Compound & Symmetry & Method & Result \\
\hline
Ge9 Si7 & #6 & GFN1-xTB (tight binding) & unit cell volume 371.3 Å³; number of formula units Z 1; volume per atom 23.20 Å³ \\
intermetallic SrZnSn2 & #11 & WC & unit cell volume (Z = 2) 215.0 Å³ \\
rock-salt vanadium nitride & #225 & LAK & unit cell volume (8 atoms) 71.35 Å³; volume per atom 8.919 Å³ \\
yttrium zirconium telluride Y2ZrTe4 & #12 & r2SCAN+rVV10 & unit cell volume 435.1 Å³; number of atoms in the cell 14 \\